Calculated properties

At the r2SCAN+rVV10 level, tetragonal RbCaBrCl₂ (No. 123) shows a convex hull distance ΔE_hull of 29 meV per atom, a crystal binding energy relative to isolated atoms of 3.90 eV/atom and a volumetric mass density of 2.86 g/cm³.